## Na3 Nd1 Se6 Tm2 in C2/m
HSE06 results
remark: 4f levels left out
computed band gap: 2.62 eV

## CsHg2MnBr8 in P-1
r²SCAN+U+rVV10 results
mean Bader basin volume V_Bader of Cs: 37.8 Å^3
mean Bader basin volume V_Bader of Hg: 24.2 Å^3
mean Bader basin volume V_Bader of Mn: 10.8 Å^3
mean Bader basin volume V_Bader of Br: 34.7 Å^3

## Co1 O6 Pb1 Se2 in Pna21
r²SCAN+U results
mean combined spin moment of each Co atom and the polarization it induces: 3 μB

## Al1 Pd4 Sc5 in P4/mmm
r2SCAN results
reflectance at a wavelength of 450 nm: 31 %
reflectance at a wavelength of 550 nm: 46 %
reflectance at a wavelength of 633 nm: 55 %
reflectance at a wavelength of 650 nm: 56 %

## t-ZrO2
r2SCAN results
computed minimum vertical gap between the valence and conduction bands: 4.71 eV
observed: ZrO2 (tetragonal, P42/nmc): smallest direct gap = 5.87 eV (film, nanostructure, 5 nm layers in Al2O3 nanolaminate, Al2O3 absorption subtracted, optical transmission and reflection)

## Y4CP in C2/c
r²SCAN+rVV10 results
net magnetization: 0.11 μ_B/atom

## Cu1 O9 P2 Zn3 (110) in C2/m, terminated by O over O, from the bulk band edges
HSE06 results
surface ionization potential (IP): 8.18 eV

## C4 Hf2 Nb1 Sc1 in P2/m
HSE06 results
computed band gap: 0.00 eV